Computed values

| crystal | symmetry | functional | result |
|---|---|---|---|
| InAsO3 | R3m, #160 | r2SCAN | cell volume V (hexagonal axes) 233.7 Å³; number of atoms in the cell 15 |
| Al4P3As | Amm2 | r2SCAN | cell volume V 336.8 Å³; number of formula units Z 2 |
| EuIBr | Pnma, #62 | r2SCAN+rVV10 | cell volume V 383.0 Å³; number of formula units Z 4 |
| yttrium tantalate | Imm2, #44 | PBEsol | cell volume V 260.4 Å³; number of formula units Z 2 |